DFT results

Crystal	Symmetry	Functional	Result
Bi12SiO20	I23	LAK	unit cell volume (Z = 2) 1097 Å³; volume per atom 16.62 Å³
ordered In₀.₁₂₅Ga₀.₈₇₅Sb	R3m	PET-OMat-S+D3(BJ) (machine-learned potential)	unit cell volume (hexagonal axes, 48 atoms) 1419 Å³; volume per atom 29.57 Å³
calcium germanide Ca₂Ge₃	P4/mbm	r²SCAN	unit cell volume 229.3 Å³; number of atoms in the cell 10
ordered CdS₀.₇₅Se₀.₂₅	P3m1	GGA-PBEsol	unit cell volume (8 atoms) 205.1 Å³
perovskite-type Rh₃TmB	-	GGA-PBE	unit cell volume 72.80 Å³; number of atoms in the cell 5
strontium zirconium tin oxide Sr₂ZrSnO₆	P4/mmm	GGA-PBEsol	unit cell volume 136.9 Å³; number of formula units Z 1
Ta₈Mg intermetallic	I4/mmm	PET-OMAD-S (machine-learned potential)	unit cell volume 320.3 Å³; number of atoms in the cell 18
manganese cobalt boride Mn₃CoB₄	Pm	SevenNet-0 (machine-learned potential)	unit cell volume (Z = 1) 64.96 Å³
cadmium indium tin phosphide CdIn₃SnP₅	C222₁	r2SCAN+rVV10	unit cell volume 1015 Å³; number of formula units Z 4; volume per atom 25.37 Å³
Sn2LaTaO6	R-3	HSE	unit cell volume (hexagonal axes) 462.5 Å³; number of atoms in the cell 30; volume per atom 15.42 Å³
nickel rhodium oxide NiRh₂O₆	P4₂/mnm	r²SCAN	unit cell volume 178.4 Å³; number of formula units Z 2
BiAuF6	Fm-3m	GGA-PBEsol	unit cell volume 644.8 Å³; number of formula units Z 4
magnesium vanadium oxide MgVO₃	Cmcm	GGA-PBEsol	unit cell volume 277.4 Å³; number of atoms in the cell 20; volume per atom 13.87 Å³
Mg3Zn3S5Se	P1	r²SCAN	unit cell volume (Z = 1) 259.0 Å³
LuYO4	Cm	GGA-PBEsol	unit cell volume (Z = 2) 147.6 Å³; volume per atom 12.30 Å³
AgPt₇ intermetallic	R3̄m	r²SCAN	unit cell volume (hexagonal axes, Z = 3) 372.4 Å³